DFT results

formula  space group  theory  remark  result
amorphous arsenic-tellurium-selenium (29 at.% As, 16 at.% Te and 55 at.% Se)  -  r2SCAN+rVV10  a learned potential made the glass  density 4.660 g/cm³; Young's modulus 14.794 GPa; mean coordination 2.320; mean bond length 2.480 Å; formation energy 0.014 eV/atom
lanthanum indium telluride LaInTe  P4/nmm  r2SCAN+rVV10  -  density 6.88 g/cm³; energy above competing phases 149 meV/atom; cohesive energy 4.29 eV/atom; states at Fermi level 0.77 per eV per atom
amorphous Ta90Pb10 oxide  -  r2SCAN+rVV10  a learned potential made the glass  density 7.52 g/cm³
La2Pt4AlGe3  P-4m2  DFT (r2SCAN)  -  density 11.1 g/cm³
amorphous Si29.3B7.8O47.8N15.1  -  r2SCAN+rVV10  a learned potential made the glass  density 2.251 g/cm³; Young's modulus 79.556 GPa; mean coordination of the cations 3.746; mean bond length 1.613 Å; formation energy -2.339 eV/atom
intermetallic PtCu7  Fm-3m  DFT (r2SCAN)  -  density 11.04 g/cm³; energy above competing phases -7 meV/atom; cohesive energy 4.21 eV/atom; states at Fermi level 0.24 per eV per atom
cadmium manganese oxide Cd2Mn3O8  C2/m  r2SCAN+U  -  density 5.86 g/cm³; energy above competing phases -42 meV/atom
molybdenum zinc carbide Mo2ZnC  P-6m2  DFT (r2SCAN)  -  density 8.605 g/cm³; mean distance to the nearest neighbour 2.317 Å; lattice constant a 2.876 Å; lattice constant c 7.255 Å; mean distance from the Zn site to its 12 nearest neighbours 2.836 Å